| compound | space group | theory | result |
|---|---|---|---|
| CsAu2P | I41/amd | SOGGA11 | calculated min. direct gap 2.071 eV |
| Ca3PtN | Pnma | r²SCAN | average Bader charge of Ca 1.36 e; average Bader charge of Pt -2.06 e; average Bader charge of N -2.01 e |
| Sr2FeAlO5 | Cmc21 | r²SCAN+U | average Bader volume of Sr 15.6 Å³; average Bader volume of Fe 8.3 Å³; average Bader volume of Al 3.6 Å³; average Bader volume of O 14.7 Å³ |
| TlAgTeO3 | Iba2 | r²SCAN+rVV10 | K0 32 GPa |
| IrIn5 | I4/mcm | r²SCAN | minimum Ir–In interatomic distance 2.66 Å |
| Y3Ru2Sn | P4/mmm | r²SCAN | density of states at the Fermi energy including spin-orbit interaction 0.40 per eV per atom |
| LaAgAuIn | F-43m | r²SCAN | volume-normalised absorption cross-section of a small spherical particle in water over 400–700 nm 27 μm²/μm³; volume-normalised absorption cross-section of a small spherical particle in water over 700–1350 nm 3.5 μm²/μm³ |
| FrICl6 | R-3m | r²SCAN+rVV10 | shear modulus of elasticity 5.7 GPa; Young's modulus E 15.1 GPa; Poisson's ratio 0.32; mass density 3.67 g/cm³; bulk modulus B 13.7 GPa; elastic anisotropy index Aᵁ 2.3 |